DFT results

SrCeO₂Br (Cmc2₁)
functional: r²SCAN+U
Bader partial charge averaged over Sr sites: 1.59 e
Bader partial charge averaged over Ce sites: 2.01 e
Bader partial charge averaged over O sites: -1.38 e
Bader partial charge averaged over Br sites: -0.84 e

Ge₆TeSe₅(010) slab (Cm), 11.9 Å thin film
functional: r2SCAN meta-GGA
surface ionization energy: 5.13 eV

Ni₂FeNbO₆ (R3)
functional: HSE06 hybrid DFT
maximum absolute local magnetic moment on Fe (atomic-sphere integration): 3.96 Bohr magnetons
maximum absolute local magnetic moment on Ni (atomic-sphere integration): 1.70 Bohr magnetons
maximum absolute local magnetic moment on O (atomic-sphere integration): 0.13 Bohr magnetons

Zr₆AlTe (Cmcm)
functional: r2SCAN meta-GGA
volume: 21.9 A^3/atom

LiCu₂VSe₄ (P4̄2m)
functional: r2SCAN meta-GGA
formation enthalpy: -0.76 eV/atom

CaOs₂O₆ (P3̄1m)
functional: r2SCAN meta-GGA
E_coh (SOC): 5.52 eV/atom

LiZn₂GaO₄ (I4̄2m), Ag at the Zn position, on 1 of 8 sublattice sites
functional: r2SCAN meta-GGA
lattice parameter along the a axis: 4.515 Å
unit cell dimension c: 9.011 Å
mean dopant–neighbour distance over the 4 closest atoms: 2.187 Å
volume change per atom: 1.903 %

largely disordered Cd₃Al/amorphous Al₂O₃ interface, interfacial oxygen 7 nm⁻²
functional: r²SCAN with HSE06 band edges
remark: a learned potential made the glass; doubtful
barrier height ΦBp: 3.637 eV

Y2Cu2Ga3 (C2/m)
functional: r2SCAN meta-GGA
unscreened Drude plasma frequency ħω_p: 3.75 eV
smallest principal Drude plasma energy ħω_p: 3.24 eV
lowest volume plasmon energy Ep: 14.04 eV
plasmonic quality factor −ε1/ε2 at 633 nm: 0.20
opaque-surface solar absorptance α_sol: 41 %
daylight transmittance of a 10 nm film: 27 %

Sr₄YSe₅ (I4/m), Zr at the Sr position, on 1 of 16 sublattice sites
functional: optB88-vdW
density of states N(E) averaged over approximately EF ± 0.4 eV: 0.249 states/eV per atom

RbTlI₂ (P4/mmm)
functional: r²SCAN+SOC
energy separation of the spin-split valence bands: 0.00 meV
spin-splitting coefficient αVB: 0.00 eV Å
spin splitting of the conduction band: 0.00 meV
spin-splitting parameter α of the conduction band: 0.00 eV Å

KDySiSe4 (P21)
functional: r²SCAN+rVV10
energy offset between the first and second valence bands: 0.01 eV

YAg4In (F-43m)
functional: SevenNet-l3i5 (machine-learned potential)
lowest zone-centre optic mode frequency (negative when imaginary): -30.90 cm-1

Hf₃Ti₃In₂ (C222)
functional: DFT (PBEsol)
theoretical electronic band gap: 0.00 eV

V₄C (I4₁/amd)
functional: r2SCAN meta-GGA
V-site Vzz: -7.08 ×10²¹ V/m²
ηQ(V): 0.87
magnitude of e²qQ/h at the V site: 8.91 MHz
highest zero-field quadrupole resonance frequency of the V nuclei: 1.75 MHz
C-site Vzz: 1.27 ×10²¹ V/m²
ηQ(C): 0.00

Rb₆Be₈O₁₁ (P1̄)
functional: HSE06 hybrid DFT
theoretical electronic band gap: 4.41 eV